Simulation summary

Within r2SCAN with HSE06 band edges, the point defect F_{O} in Ti3O3N2 in Cm (site 2a at 0.91 0 0.56, in equilibrium with the phases into which the crystal would decompose) is found to have a midgap formation energy of -0.55 eV.
BaSrPtO4 in I4mm was studied in r2SCAN, where its B0 equals 129 GPa.